| formula | space group | system | functional | remark | result | observed |
|---|---|---|---|---|---|---|
| CaV<sub>2</sub>(HPO<sub>4</sub>)(PO<sub>4</sub>)<sub>2</sub> | P2<sub>1</sub>/c | - | r²SCAN+U | - | m<sub>h</sub>* along a 7.8 m_0 | - |
| In0.0625Ga0.9375N/Al0.5Ga0.5N on GaN(0001) | - | - | HSE06+SOC | this method failed a lab check: barrier for holes | hole barrier from In<sub>0.0625</sub>Ga<sub>0.9375</sub>N into Al<sub>0.5</sub>Ga<sub>0.5</sub>N 0.410 eV | - |
| C<sub>12</sub>H<sub>33</sub>F<sub>12</sub>N<sub>6</sub>NaO<sub>12</sub>Si<sub>2</sub> | P-1 | - | r²SCAN+SOC | - | spin-orbit-induced spin splitting in the valence band 0.00 meV; valence-band spin-splitting coefficient α 0.00 eV Å; energy separation of the spin-split conduction bands 0.00 meV; coefficient α of the linear-in-k spin splitting in the conduction band 0.00 eV Å | - |
| Ba2SrAl | P4/mmm | - | DFT (r2SCAN) | - | cohesive energy per atom 2.43 eV per atom; mass density 3.34 g/cc | - |
| In<sub>2</sub>AlAs<sub>2</sub>P | Cm | - | PBEsol0 | - | theoretical VBM–CBM gap 1.95 eV | - |
| NaPrBiScO<sub>6</sub> | Pc | - | DFT (r2SCAN) | 4f levels left out | theoretical VBM–CBM gap 2.55 eV | - |
| BeZn<sub>4</sub>SSe<sub>4</sub> | R3m | - | DFT (PBEsol) | - | softest optical mode frequency at q = 0 (negative if unstable) 40.91 1/cm | - |
| amorphous Si0.6Ba0.4O1.6 on GaN | - | - | r²SCAN with hybrid band edges | a learned potential made the glass; this method failed a lab check: barrier for electrons | conduction-edge offset (Si<sub>0.6</sub>Ba<sub>0.4</sub>O<sub>1.6</sub> relative to GaN) 2.474 eV | - |
| W (wolfram) | Im-3m | platinum–vacancy pair moving on the tungsten sublattice, bcc | DFT (r2SCAN) | - | energy barrier for three-dimensional migration 1.93 eV; highest saddle-point energy for solute jumps 1.07 eV; Arrhenius activation energy for diffusion 4.76 eV; vacancy formation energy (VFE) 3.67 eV; impurity-vacancy binding energy (positive for attraction) 0.84 eV | W (β): activation energy of diffusion 139 kcal/mol, or 6.028 eV (for Pt, 1573 to 2016 K, chemical diffusion, 2 at% Pt, from higher temperatures) |
| Mo2Fe3Ni | P63/mmc | - | DFT (r2SCAN) | - | main component V<sub>zz</sub> of the EFG tensor at Ni 2.36 ×10²¹ V/m²; nickel electric field gradient (EFG) asymmetry parameter 0.00; size of the Ni NMR quadrupolar coupling C<sub>Q</sub> 9.24 MHz; highest ν<sub>NQR</sub>(Ni) 4.62 MHz | - |
| VPt<sub>8</sub> | I4/mmm | (110)-oriented surface, film thickness 5.9 Å | DFT (PBEsol) | - | electron work function 5.58 eV | - |
| Ca<sub>5</sub>InAl<sub>2</sub> | I4/mcm | - | DFT (r2SCAN) | - | average Bader charge of Ca 1.29 e; average Bader charge of In -2.76 e; average Bader charge of Al -1.84 e | - |